Compound & Symmetry & Method & Remark & Cell volume V [Å³] & Number of atoms in the cell \\
\hline
trigonal MgCo$_{7}$O$_{8}$ & P3m1 & GGA-PBE & not the ground state & 189.4 & 16 \\